Calculations on Sn3SeS3 (P21/m) with r2SCAN+rVV10 yield a bulk modulus of 25 GPa. Experiment gives CdI2 (phase not stated) a bulk modulus of 17.4 GPa. With r2SCAN+rVV10, we obtain for 6H-CdI2 (P3m1) a bulk modulus of 19 GPa. With r2SCAN meta-GGA, we obtain for Sc₂MnZn₃ (P6₃/mmc, hexagonal) a bulk modulus of 86 GPa. Calculations on HgZn2SeTe2 (Imm2) with DFT (PBEsol) yield a bulk modulus of 51 GPa. With r2SCAN meta-GGA, we obtain for Mg₄NiCu₂ (R3̄m, rhombohedral) a bulk modulus of 66 GPa. With r2SCAN+rVV10, we obtain for Ba₂MnScSe₅ (Cmc2₁, orthorhombic) a bulk modulus of 42 GPa. Calculations on IrPd3In4 (P4/mmm) with r2SCAN meta-GGA yield a bulk modulus of 148 GPa. With r2SCAN meta-GGA, we obtain for HfVMo (Imma, orthorhombic) a bulk modulus of 184 GPa. With r2SCAN meta-GGA, we obtain for full-Heusler Co₂FeGe a bulk modulus of 212 GPa. Calculations on ZrRhIrGa (I4̄m2, tetragonal) with r2SCAN meta-GGA yield a bulk modulus of 212 GPa. With r2SCAN meta-GGA, we obtain for Sc₂WO₆ (P4₂/mnm, tetragonal) a bulk modulus of 201 GPa. Calculations on Ta₃Al₃C (Fd3̄m, cubic) with r2SCAN meta-GGA yield a bulk modulus of 204 GPa.